ZrAgInSn (Pmmm) / r2SCAN / interband ε2 (0.5 eV) 35 / interband ε2 (0.75 eV) 24 / interband ε2 (1 eV) 17 / interband ε2 (1.25 eV) 15 / interband ε2 (1.5 eV) 19 / interband ε2 (2 eV) 25
Ta4NbRu5 (P4/mmm) / r2SCAN / interband ε2 (0.5 eV) 92 / interband ε2 (0.75 eV) 41 / interband ε2 (1 eV) 32 / interband ε2 (1.25 eV) 27 / interband ε2 (1.5 eV) 24 / interband ε2 (2 eV) 23